DFT results

r²SCAN+rVV10 predicts that MgIn4S7 (P-3m1) has a distance to the convex hull of 48 meV per atom, a cohesive energy of 3.72 eV atom⁻¹ and a crystallographic density D_x of 4.52 g/cm^3.